formula & space group & functional & remark & result \\
\hline
AgNO₃ & P2₁2₁2 & SCAN+rVV10 & doubtful: it relaxed to a cell whose proportions differ from the given one's by over 8% & unit-cell volume 125.7 Å³; number of formula units Z 2 \\
Hg₂Se₃Zn & P3m1 & r2SCAN meta-GGA & - & unit-cell volume 163.5 Å³; number of formula units Z 1 \\
Al₅RuTi₂ & Cmmm & optB88-vdW & - & unit-cell volume (16 atoms) 243.9 Å³ \\
Ga₆MgSc & P4/mmm & PET-OMat-S (machine-learned potential) & - & unit-cell volume (8 atoms) 145.6 Å³ \\
Ni₃PdSi₄ & Pm & GFN1-xTB (tight binding) & doubtful: it relaxed to a cell whose proportions differ from the given one's by over 8% & unit-cell volume (8 atoms) 115.0 Å³ \\
CMoNbSi & R3m & r2SCAN meta-GGA & - & unit-cell volume (hexagonal axes, Z = 3) 163.6 Å³; volume per atom 13.63 Å³ \\
Bi₂K₅Li & P6₃/mmc & r2SCAN+rVV10 & - & unit-cell volume 670.1 Å³; number of formula units Z 2; volume per atom 41.88 Å³ \\
Ag₄PoSe & Amm2 & r2SCAN meta-GGA & - & unit-cell volume 281.0 Å³; number of atoms in the cell 12 \\
AsGa₄Sb₃ & P4̄3m & HSE06+D3 & - & unit-cell volume 209.4 Å³; number of formula units Z 1 \\
Ag₃CdCu₂Mg₂ & C222 & SevenNet-l3i5 (machine-learned potential) & - & unit-cell volume (Z = 2) 271.3 Å³ \\
AsAu₅Cr & P4/mmm & OFR2 & not the ground state & unit-cell volume 126.6 Å³; number of atoms in the cell 7 \\
CSi & P3m1 & PET-OMAD-S (machine-learned potential) & - & unit-cell volume 103.5 Å³; number of atoms in the cell 10 \\
CoFe & R-3m & EAM (force field) & - & unit-cell volume (hexagonal axes, 12 atoms) 136.6 Å³ \\
Ir₃Zn & Cmmm & r2SCAN meta-GGA & - & unit-cell volume (Z = 2) 112.4 Å³ \\
Ti5Mo3 & Pmm2 & r2SCAN meta-GGA & - & unit-cell volume (Z = 1) 130.8 Å³ \\
Cr2OSBr2 & Pmm2 & r2SCAN+rVV10 & - & unit-cell volume (Z = 1) 121.3 Å³ \\